DFT results

Task: estimate the GGA-PBEsol result for KSr2AsI2 (space group P-6m2).
Answer: volume of the unit cell (6 atoms) 222.1 Å³

Task: estimate the SevenNet-0 (machine-learned potential) result for indium aluminum antimonide (In5AlSb6) (space group No. 6).
Answer: unit cell volume (12 atoms) 425.3 Å³

Q: What does r²SCAN give for Cu2SiTe3 (space group Cc)?
A: The cell volume (24 atoms) is 623.8 Å³.

Task: estimate the r²SCAN result for intermetallic MnAl (space group No. 129).
Answer: conventional cell volume (Z = 2) 56.60 Å³

Task: estimate the r²SCAN result for intermetallic Ta2Pd4Pt (space group No. 12).
Answer: volume of the conventional unit cell (Z = 2) 216.9 Å³

Q: What does r²SCAN give for PtCuAl6 (space group P-6m2)?
A: The cell volume is 124.4 Å³ and the number of atoms in the cell is 8.

Task: estimate the TM result for SrMgAg5 (space group I-4m2).
Answer: volume of the conventional unit cell 281.9 Å³, number of atoms in the cell 14 and volume per atom 20.14 Å³

Q: What does GGA-PBEsol give for titanium yttrium aluminum oxide (TiYAl2O6) (space group No. 155)?
A: The unit cell volume (hexagonal axes, Z = 3) is 290.1 Å³.

Task: estimate the PET-MAD-S 1.6 (machine-learned potential) result for intermetallic ZnAl (space group No. 221).
Answer: cell volume 30.98 Å³ and number of formula units Z 1

Q: What does PET-MAD-S 1.6 (machine-learned potential) give for SrCu2PbSb2 (space group P-3m1)?
A: The volume of the unit cell (Z = 1) is 152.1 Å³.

Task: estimate the BEEF-vdW result for palladium indium germanide (Pd6InGe) (space group No. 69).
Answer: cell volume V (Z = 4) 522.7 Å³

Q: What does PET-MAD-S 1.6 (machine-learned potential) give for magnesium nickel phosphide (Mg2Ni3P) (space group No. 194)?
A: The unit cell volume (12 atoms) is 150.5 Å³.